First-principles data

hafnium oxysulfide (HfOS) (P213) was studied in LDA, where its unit cell volume (Z = 4) equals 176.0 Å³.